Computed values

When Ca2Fe2P2CN (Imma) is calculated with DFT-r2SCAN, the volume of the unit cell is 448.5 Å³ and the number of atoms in the cell is 32.

When BaS2 (I4/mcm) is calculated with DFT-r2SCAN, the unit cell volume is 333.1 Å³ and the number of formula units Z is 4.